DFT results

When CsLiSO3·2H2O (No. 8) is calculated with DFT-HSE06, the calculated smallest direct band-gap energy Eg,dir is 6.38 eV. When SnLa (No. 63) is calculated with DFT-r2SCAN, the formation energy from the elements is -0.9 eV/atom. We ran DFT-r2SCAN on W2C (No. 62) and found that its elastic shear modulus is 175.4 GPa and its Young's modulus of elasticity is 450 GPa. When W2C (β) is measured, the Young's modulus is 420 GPa. When LiYCoN2 (P21/c) is calculated with DFT-r2SCAN, the calculated smallest direct band-gap energy Eg,dir is 0.33 eV.